Calculated properties

GdLiCs2Cl6 (Fm-3m) by r2SCAN+rVV10 -> highest NQR line (Cl) 3.71 MHz
AlInBeS4 (I-4) by DFT-r2SCAN -> electron mass (in the ab plane) 0.27 m_e, electron mass (along c) 0.47 m_e
C11H13NO4 (P-1) by r2SCAN+rVV10 -> electrons per atom (filled shells, C 2p) 2.7, band centre from the valence band top (filled shells, C 2p) -5.12 eV, electrons per atom (filled shells, H 1s) 0.7, band centre from the valence band top (filled shells, H 1s) -5.61 eV, electrons per atom (filled shells, O 2p) 4.4, band centre from the valence band top (filled shells, O 2p) -3.71 eV
GaAlSTeSe (P1) by DFT-PBEsol -> mean electronic relative permittivity 7.413, long-wavelength refractive index (mean over directions) 2.723
KTlHgSnTe4 (I222) by r2SCAN+rVV10 -> mean phonon frequency (K) 109 cm-1, mean phonon frequency (Tl) 36 cm-1, mean phonon frequency (Hg) 57 cm-1, mean phonon frequency (Sn) 128 cm-1, mean phonon frequency (Te) 90 cm-1
ZrGa2Al (P4/mmm) by DFT-r2SCAN -> states at the Fermi level per eV per atom of its element (Zr 4d) 0.66, states at the Fermi level per eV per atom of its element (Ga 4s) 0.11, states at the Fermi level per eV per atom of its element (Ga 4p) 0.20, states at the Fermi level per eV per atom of its element (Al 3p) 0.18
HgIrCu2 (P4/mmm), on the lattice of Cu2IrZn by optB88-vdW -> computed band gap 0.00 eV
C10H15Cl (P-1) by DFT-r2SCAN -> r2SCAN gap without the coupling 5.64 eV